formula & symmetry & case & method & result \\
\hline
Ba2RhGa3 & P6_3/mmc, No. 194 & - & DFT (r2SCAN) & plasma frequency ω_p 3.45 eV; √⟨v_F²⟩ 4.27 ×10⁵ m/s; resistivity–mean free path product (ρλ) 19.0 ×10⁻¹⁶ Ω m²; minimum plasma frequency 3.43 eV; ω_p,max 3.49 eV; ρ_0λ along the best axis 18.2 ×10⁻¹⁶ Ω m² \\
FeSi-type ZrSb & - & Mössbauer hyperfine parameters of 121Sb & DFT (r2SCAN) & isomeric shift of Sb referred to InSb 0.97 mm/s; antimony nuclear quadrupole coupling e²Qq 2.24 mm/s; Sb-site V_zz -5.12 ×10²¹ V/m²; asymmetry parameter of the electric field gradient at Sb 0.00 \\
dmitryivanovite (CaAl2O4) & - & point defect Cl_O, site 4e, (x, y, z) = (0.49, 0.66, 0.56), μ limit with the lowest defect E_form & r²SCAN with HSE06 band edges & defect formation energy of the +1 charge state for E_F at the valence band edge -1.46 eV; defect formation energy of the 0 charge state for E_F at the valence band edge 4.62 eV; defect formation energy of the -1 charge state for E_F at the valence band edge 9.32 eV \\
TaMoFe & P4/nmm & - & DFT (r2SCAN) & Ta 5d PDOS at E_F (states/eV/Ta atom) 0.47; Mo 4d PDOS at E_F (states/eV/Mo atom) 0.34; Fe 3d PDOS at E_F (states/eV/Fe atom) 0.45 \\